{"formula": "LaSe5Sr4", "sg": "I4/mmm", "xc": "r2SCAN+rVV10", "bare Drude plasma energy [eV]": 2.22, "lowest of the three principal unscreened plasma energies [eV]": 0.69, "energy of the lowest plasmon mode [eV]": 1.10, "interband threshold energy Eib [eV]": 1.39, "above-plasmon transparency window width [eV]": 0.29, "solar absorptance αs (opaque) [%]": 78}
{"formula": "Cu2CdSnSe2S2", "sg": "Fmm2", "xc": "DFT-r2SCAN", "pressure coefficient of the highest-frequency mode [cm-1/GPa]": 7.1, "Grüneisen constant of the highest-frequency vibration": 1.49, "lowest mode gamma of vibrations at 50 cm-1 or higher": -2.3, "volumetric elastic modulus [GPa]": 66}
{"formula": "CdSeTe (87.5% Te)/HgCdTe (12.5% Hg) heterojunction, (001) orientation, at the in-plane lattice constant of CdTe", "xc": "HSE06 + spin-orbit coupling", "conduction band discontinuity ΔEc (positive if higher in the second layer) [eV]": -0.033, "valence band discontinuity ΔEv (positive if higher in the first layer) [eV]": -0.096, "calculated energy gap of the first layer [eV]": 1.141, "calculated energy gap of the second layer [eV]": 1.013}
{"formula": "HPoRb3", "sg": "Pm-3m", "xc": "r2SCAN+rVV10", "nearest-neighbour Rb–H distance [Å]": 2.81, "nearest-neighbour Rb–Po distance [Å]": 3.98}
{"formula": "Cu(111)/YBO3(100)", "xc": "r2SCAN+rVV10 with HSE06 band edges", "remark": "this method failed a lab check: a barrier's change between two metals on one substrate", "φBn [eV]": 3.22, "φBp [eV]": 3.90}
{"formula": "beta-B4NiO7", "xc": "r2SCAN+U", "critical temperature for antiferromagnetic order [K]": 1.1, "MFA critical temperature Tc [K]": 8.5, "paramagnetic Curie temperature θp [K]": -9.3}
{"formula": "Au4Ge4Y3", "sg": "Immm", "xc": "DFT-r2SCAN", "mean Bader effective charge QB of Y [e]": 1.74, "mean Bader effective charge QB of Au [e]": -0.84, "mean Bader effective charge QB of Ge [e]": -0.47}
{"formula": "I6RbU", "sg": "C2/m", "xc": "r2SCAN+rVV10", "b-axis hole mass mh,b [m_0]": 0.62, "hole effective mass along [10−1] [m_0]": 1.1, "hole effective mass at 13° from [101] [m_0]": 2.5}
{"formula": "TiAgZnIn", "sg": "P4mm", "xc": "DFT-r2SCAN", "K0 [GPa]": 101}
{"formula": "FeGeTi", "sg": "P-62m", "xc": "DFT-r2SCAN", "nearest-neighbour Fe–Ge distance [Å]": 2.39, "nearest-neighbour Ti–Ge distance [Å]": 2.62}
{"formula": "GaLaSeTe", "sg": "Pmc2_1", "xc": "DFT-PBEsol", "remark": "doubtful: the gap is so narrow that the bands may be inverted", "average electron effective mass [m_0]": 0.47}
{"formula": "NbI3", "sg": "C2/m", "xc": "r2SCAN+rVV10", "average Bader volume of Nb [Å³]": 15.8, "average Bader volume of I [Å³]": 43.2}